Computed values

We ran r²SCAN+U fit to orders on CrOF3 [P41] and found that its magnon bandwidth by the fit to orders is 22 meV, its Curie-Weiss temperature by the fit to orders is 22 K, its mean-field Curie temperature by the fit to orders is 22 K and its spin-wave stiffness by the fit to orders is 31 meV Å².